Calculated properties

DFT (r2SCAN) run on Mg2Rh12B7 (space group P-6) finished: V/N = 11.8 Å³/atom
hybrid DFT (HSE06) run on LiTlHPO3 (space group C2), Li-site vacancy (V(Li)) (remark: further charges may be stable) finished: acceptor ionization energy (0/−1) = 0.91 eV, (0/−1) acceptor level below the conduction band = 4.23 eV, (−1/−2) double acceptor level above the valence band = 5.01 eV, (−1/−2) double acceptor level below the conduction band = 0.13 eV
r2SCAN+rVV10 run on Cs2RbSrBr5 (space group Immm) finished: per-atom electron population of the occupied Cs(5p) states = 6.0, occupied Cs 5p band centre relative to the VBM = -6.76 eV, per-atom electron population of the occupied Rb(4p) states = 6.0, occupied Rb 4p band centre relative to the VBM = -10.05 eV, per-atom electron population of the occupied Br(4p) states = 5.8, occupied Br 4p band centre relative to the VBM = -0.93 eV
r2SCAN with HSE06 band edges run on HfOS (space group P213), interstitial Hf (remark: further charges may be stable) finished: number of unpaired spins in charge state +4 = 0.00, number of unpaired spins in charge state +3 = 1, number of unpaired spins in charge state +2 = 0.00, number of unpaired spins in charge state +1 = 1, number of unpaired spins in charge state 0 = 0.00, number of unpaired spins in charge state -3 = 3
r2SCAN+rVV10 shifted to the HSE06 gap run on C15H13ClN4O2 (space group P-1) finished: static index of refraction (electronic only) = 1.81, optical permittivity ε_opt = 3.29, index of refraction at 589 nm = 1.89, birefringence in the long-wavelength limit = 0.407, birefringence Δn at 589 nm = 0.499, νd = 12
DFT (r2SCAN) run on Cu4Sn (space group R-3m) finished: elastic tensor component C33 = 157.8 GPa, elastic tensor component C44 = 35.86 GPa, Poisson's ratio νH in the Hill approximation = 0.400, polycrystalline longitudinal elastic wave velocity vl = 4.019 km s⁻¹, isotropic aggregate VS = 1.639 km s⁻¹, ΘD (elastic) = 226.3 K
r2SCAN+rVV10 run on defect chalcopyrite HgIn2Te4 (space group I-4) finished: phonon contribution to the Helmholtz free energy (T = 50 K) = 16 meV atom⁻¹, phonon contribution to the Helmholtz free energy (T = 100 K) = 7 meV atom⁻¹, phonon contribution to the Helmholtz free energy (T = 200 K) = -25 meV atom⁻¹, phonon contribution to the Helmholtz free energy (T = 298 K) = -70 meV atom⁻¹, phonon contribution to the Helmholtz free energy (T = 600 K) = -250 meV atom⁻¹, phonon contribution to the Helmholtz free energy (T = 1000 K) = -549 meV atom⁻¹
hybrid DFT (HSE06) run on B2CS (space group I-42d) finished: optical permittivity ε_opt = 7.13, refractive index n = 2.67, linear birefringence = 0.107, sub-bandgap reflectance = 0.207, optical polarizability = 5.66 Å³ per formula unit
r2SCAN+rVV10 shifted to the HSE06 gap run on RbHoGeS3 (space group P21/m) finished: principal index of refraction at λ = 589 nm with vibration direction 21° from c = 2.35, refractive index n at 41° from [100] (λ = 589 nm) = 2.58, n (E ∥ b, λ = 589 nm) = 3.20
r2SCAN+rVV10 run on K2Na4BiSb (space group P-6m2) finished: effective mass of electrons in the (001) plane = 0.099 m_e, electron m* (∥ c) = 0.070 m_e
DFT (r2SCAN) run on Ca6N2Se3 (space group R-3c) finished: phonon cut-off frequency ν_max = 555 cm⁻¹, maximum longitudinal phonon frequency at the Gamma point = 555 cm⁻¹, ⟨ωph⟩ = 209 cm⁻¹, Debye temperature from the mean phonon frequency = 402 K, largest gap in the vibrational density of states (VDOS) = 15 cm⁻¹, ZPE = 39.0 meV atom⁻¹
r2SCAN+rVV10 with HSE06 band edges run on Bi2Se3(0001)/CdCN2(01-12) heterostructure finished: valence band discontinuity ΔEv (positive if higher in the film) = -0.43 eV
r2SCAN+rVV10 run on Ca2MgSnCl8 (space group P2/m) finished: ΔEf = -2.23 eV atom⁻¹
DFT (r2SCAN) run on Ag2TiI6O18 (space group R-3), calculated at 300 K finished: phonon thermal conductivity along the a axis = 1.2 W/m-K, lattice thermal conductivity along the b axis = 1.2 W/m-K, lattice thermal conductivity along the c axis = 0.86 W/m-K
HSE06+SOC run on junction between Zn0.4375Mg0.5625S0.875Se0.125 and Ge, strained to Ge (110) finished: valence band discontinuity ΔEv (positive if higher in the first layer) = -2.601 eV, calculated band gap Eg of the first layer = 3.534 eV, calculated band gap Eg of the second layer = 0.716 eV
DFT (r2SCAN) run on Mg4Pd2Sn3 (space group C2/m) finished: colour parameter L* = 81, colour parameter a* = 2, yellowness (b*) = 0.00, C* value in CIELAB color space = 2
r2SCAN+SOC run on NaSrP (space group P-62m), p-type conduction finished: highest power factor normalised by the relaxation time at room temperature with a Seebeck coefficient of magnitude no less than 100 microvolts per K = 4.1 ×10¹⁰ W/(m K² s)
DFT (LDA) run on In3PSb2 (space group P3m1) finished: lowest zone-center optical phonon frequency (negative if imaginary) = 31.14 cm⁻¹
r2SCAN+rVV10 with HSE06 band edges run on CsNaTe (space group P4/nmm), Na vacancy (remark: further charges may be stable) finished: acceptor ionization energy (0/−1) = 0.77 eV, (0/−1) acceptor level below the conduction band = 2.13 eV
r2SCAN+U run on MgMn2F6 (space group R-3), calculated at 300 K finished: phonon thermal conductivity (κph) = 3.0 W/m-K, lattice contribution to thermal conductivity in the isotopically pure limit = 3.1 W/m-K, lattice thermal conductivity at a grain size of 100 nm = 2.4 W/m-K, phonon thermal diffusivity Dph = 1.3 mm²/s, constant-volume heat capacity = 2.35 MJ/(m³ K), heat-capacity-weighted anharmonic linewidth (% of frequency) = 5.7
r2SCAN, harmonic run on HfVSi (space group P4/nmm) finished: maximum phonon wavenumber at the r2SCAN level = 396 cm⁻¹, lowest phonon frequency at cell-doubling wave vectors from r2SCAN (negative values denote imaginary modes) = 79 cm⁻¹, upper bound over lower bound of the lowest forbidden phonon frequency range (DFT-r2SCAN, 1 if there is none) = 1.07, r2SCAN harmonic volumetric specific heat at 298 K = 2.292 MJ/(m³·K)
PET-OMat-S (machine-learned potential) run on Co4AgPd (space group P4/mmm) (remark: without LO-TO splitting) finished: highest Γ-point phonon frequency = 251 cm⁻¹
DFT (r2SCAN) run on B2 TiRh finished: σ_abs/V for a small spherical nanoparticle in water at λ = 400–700 nm = 9.7 μm²/μm³, σ_abs/V for a small spherical nanoparticle in water at λ = 700–1350 nm = 9.4 μm²/μm³
DFT (r2SCAN) run on CsTl2MgF5 (space group Immm) finished: hole effective mass along the a axis = 2.7 m_e, effective mass of holes in the c direction = 4.6 m_e, b-axis hole effective mass = 14 m_e
DFT (r2SCAN) run on Gd3AuO6 (space group P-1) finished: energy above the convex hull = 0.0 meV atom⁻¹, cohesive energy per atom = 6.16 eV atom⁻¹, theoretical density = 9.01 g/cm^3, DFT+SOC formation energy = -2.914 eV atom⁻¹
DFT (r2SCAN) run on CrSb2F (space group I4/mmm) finished: spectral reflectance R(λ) at 450 nm = 56 %, spectral reflectance R(λ) at 550 nm = 58 %, spectral reflectance R(λ) at 633 nm = 59 %, spectral reflectance R(λ) at 650 nm = 59 %
DFT (PBEsol) run on K3TeO3F3 (space group R3) finished: V/N = 17.2 Å³/atom
DFT (r2SCAN) run on SrCa4Ag5 (space group P4/mmm) finished: bulk elastic modulus = 38 GPa
DFT (LDA) run on Zn3Ag (space group Cmmm) (remark: without LO-TO splitting) finished: highest Γ-point phonon frequency = 246 cm⁻¹
r2SCAN+rVV10 run on P6/mmm SrAg5(0001) on Fm-3m CoSi2(111), fit 2 finished: work of separation W_sep = 2.19 J/m^2, shortest film–substrate distance = 2.39 Å, work function difference (film minus the substrate) = -1.48 eV
DFT (r2SCAN) run on Sc2Pt3CuSi4 (space group P-4m2), neutral Pt-site vacancy (V(Pt)) (12-fold site), calculated in a cell of 40 atoms finished: density of states N(E) averaged over approximately EF ± 0.4 eV = 0.408 states/eV per atom
r2SCAN+U run on FeGeSbO6 (space group P-31c) finished: max. atomic-sphere spin moment ms = 4.10 μB, mean spin-splitting energy over the uppermost 1 eV of the occupied bands = 0.014 eV, avg. spin splitting (CBM to CBM + 1 eV) = 0.002 eV, relative energy of the lowest-lying non-altermagnetic spin structure (lowest altermagnet taken as zero) = 7.3 meV per magnetic atom